First-principles data

1. orthorhombic GeSbSe [P222$_1$]: r²SCAN+D4 cell volume (Z = 4) 350.9 Å³, volume per atom 29.24 Å³
2. orthorhombic Na2SrTiSe4 [Fddd]: DFT-PBE volume of the unit cell (64 atoms) 1786 Å³